Simulation summary

| crystal | symmetry | system | method | remark | result |
|---|---|---|---|---|---|
| high-BaSi$_{2}$O$_{5}$ | - | K-on-Ba substitution, site (0.16, 0.45, 0.44), multiplicity 8, Wyckoff letter f | DD-RSH-CAM | further charges may be stable | acceptor ionization energy (0/-1) 2.78 eV; (0/-1) defect level below the bottom of the conduction band 6.34 eV |
| ordered MgTe$_{0.25}$Se$_{0.5}$S$_{0.25}$ | P$\bar{4}$m2 | interstitial H atom | r2SCAN+rVV10 with HSE06 band edges | - | (+1/-1) defect level above the top of the valence band 1.17 eV; (+1/-1) defect level below the bottom of the conduction band 1.69 eV |
| Ba3 Nb2 O9 Zn1 | P$\bar{3}$m1 | missing Nb atom | DD-RSH-CAM | - | acceptor ionization energy (0/-1) 2.58 eV; (0/-1) defect level below the bottom of the conduction band 2.79 eV; (-1/-5) defect level above the top of the valence band 3.04 eV; (-1/-5) defect level below the bottom of the conduction band 2.32 eV |
| scheelite LuVO$_{4}$ | - | F-on-O substitution | r2SCAN with HSE06 band edges | - | (+1/0) defect level above the top of the valence band 2.78 eV; donor ionization energy (+1/0) 1.39 eV |
| La2 Mg1 Te5 Zn1 | Cmc2$_{1}$ | missing Te atom, Wyck. 4a, frac. coords. 0 0.29 0.02 | r2SCAN+rVV10 with HSE06 band edges | further charges may be stable | (+2/+1) defect level above the top of the valence band 1.03 eV; (+2/+1) defect level below the bottom of the conduction band 0.34 eV; (+1/0) defect level above the top of the valence band 1.32 eV; donor ionization energy (+1/0) 0.05 eV |
| orpiment (As2S3) | P21/c | Cl on S's site, site 4e at 0.06 0.71 0.12 | HSE06 | - | (+1/0) defect level above the top of the valence band 1.47 eV; donor ionization energy (+1/0) 1.26 eV; acceptor ionization energy (0/-1) 2.28 eV; (0/-1) defect level below the bottom of the conduction band 0.44 eV |
| clinopyroxene MgGeO3 | C2/c | Li on Mg's site, site 4e at 0 0.73 0.25 | r2SCAN with HSE06 band edges | further charges may be stable | acceptor ionization energy (0/-1) 1.45 eV; (0/-1) defect level below the bottom of the conduction band 3.14 eV |
| ordered Hg$_{0.25}$Cd$_{0.75}$Te | I$\bar{4}$2m | Te-on-Cd antisite defect, Wyckoff position 2b at (0, 0, 0.5) | HSE06 | - | (+2/+1) defect level above the top of the valence band 0.26 eV; (+2/+1) defect level below the bottom of the conduction band 0.89 eV; (+1/0) defect level above the top of the valence band 0.41 eV; donor ionization energy (+1/0) 0.73 eV |
| zinc-blende InP | F-43m | Cd on In's site next to Cd on In's site | r2SCAN | the host may rearrange around Cd_In–Cd_In(+1) | (+1/-1) defect level above the top of the valence band -0.33 eV |
| Ga2 Te5 | I4/m | F-on-Te substitution, 8h position, fractional coordinates 0.19, 0.33, 0 | DD-RSH-CAM | further charges may be stable | (+1/-1) defect level above the top of the valence band 1.12 eV; (+1/-1) defect level below the bottom of the conduction band 0.43 eV |
| Ca2 O10 Si2 Sn1 Ti1 | P$\bar{1}$ | Al-on-Ti substitution | HSE06 | - | (+1/0) defect level above the top of the valence band 1.04 eV; donor ionization energy (+1/0) 4.01 eV; acceptor ionization energy (0/-1) 1.33 eV; (0/-1) defect level below the bottom of the conduction band 3.72 eV |
| Ba1 Hg1 Se2 | Pmc2$_{1}$ | La-on-Ba substitution, Wyck. 2a, frac. coords. 0 0.1 0 | HSE06 | further charges may be stable | (+1/0) defect level above the top of the valence band 1.54 eV; donor ionization energy (+1/0) 0.02 eV |
| Ca2 Hf7 O16 | R$\bar{3}$ | interstitial Ca | HSE06 | further charges may be stable | (+2/0) defect level above the top of the valence band 4.44 eV; (+2/0) defect level below the bottom of the conduction band 1.54 eV |
| Ca5 N6 Si2 | C2/m | C-on-N substitution, 4i Wyckoff site with reduced coordinates (0.36, 0, 0.07) | HSE06 | - | (+1/0) defect level above the top of the valence band 0.16 eV; donor ionization energy (+1/0) 3.56 eV; acceptor ionization energy (0/-1) 1.40 eV; (0/-1) defect level below the bottom of the conduction band 2.32 eV |
| h-BN | - | defect pair of a Be-on-B substitution and a Be-on-B substitution | PBE0 | - | (+1/0) defect level above the top of the valence band 0.36 eV; acceptor ionization energy (0/-1) 1.29 eV; (-1/-2) defect level above the top of the valence band 2.64 eV |
| non-crystalline In$_{0.1429}$Ga$_{0.1429}$Zn$_{0.1429}$O$_{0.5714}$ | - | Pt-on-In substitution, arithmetic mean over sites | r2SCAN | the same calculation in HSE06 failed its lab check; a learned potential made the glass | (+1/0) defect level above the top of the valence band 1.11 eV; acceptor ionization energy (0/-1) 1.61 eV; (-1/-2) defect level above the top of the valence band 2.51 eV; (-2/-3) defect level above the top of the valence band 1.97 eV; (-1/-3) defect level above the top of the valence band 2.24 eV |
| Cd2 Hg1 Se3 | Cc | Li-on-Cd substitution, Wyck. 4a, frac. coords. 0.0 0.25 0.5 | r2SCAN+rVV10 with HSE06 band edges | - | acceptor ionization energy (0/-1) 0.04 eV; (0/-1) defect level below the bottom of the conduction band 0.90 eV |
| Bi1 Rh1 Se1 | P2$_{1}$3 | Sb-on-Se substitution | r2SCAN with HSE06 band edges | - | acceptor ionization energy (0/-1) 0.00 eV; (0/-1) defect level below the bottom of the conduction band 0.70 eV |
| F1 O1 Y1 | P2$_{1}$/c | Zr-on-Y substitution | r2SCAN with HSE06 band edges | - | (-2/-3) defect level above the top of the valence band 6.52 eV; (-2/-3) defect level below the bottom of the conduction band 0.14 eV |
| tetragonal double perovskite Ba$_{2}$YTaO$_{6}$ | - | missing O atom, 4e (0, 0, 0.26) | DD-RSH-CAM | further charges may be stable | (+2/+1) defect level above the top of the valence band 4.26 eV; (+2/+1) defect level below the bottom of the conduction band 2.06 eV; (+1/0) defect level above the top of the valence band 5.18 eV; donor ionization energy (+1/0) 1.14 eV |
| Br1 Ga1 Po1 | P2$_{1}$/c | Zn-on-Ga substitution | HSE06 | further charges may be stable | (+1/0) defect level above the top of the valence band 0.34 eV; donor ionization energy (+1/0) 1.86 eV; acceptor ionization energy (0/-1) 0.46 eV; (0/-1) defect level below the bottom of the conduction band 1.73 eV |
| GeSeS | P21/c | Al on Ge's site | r2SCAN+rVV10 with HSE06 band edges | further charges may be stable | acceptor ionization energy (0/-1) 0.77 eV; (0/-1) defect level below the bottom of the conduction band 1.84 eV |
| Cu1 In1 O8 W2 | C2/c | missing W atom | r2SCAN with HSE06 band edges | further charges may be stable | (-5/-6) defect level above the top of the valence band 1.64 eV; (-5/-6) defect level below the bottom of the conduction band 0.05 eV |
| ZrP2O7 | Pnnm | Al on Zr's site | HSE06 | further charges may be stable; The perfect crystal gains by a distortion that a defect or a carrier set off in another calculation, so it is probably unstable at 0 K, and these numbers are for the undistorted form | acceptor ionization energy (0/-1) 0.89 eV; (0/-1) defect level below the bottom of the conduction band 5.18 eV |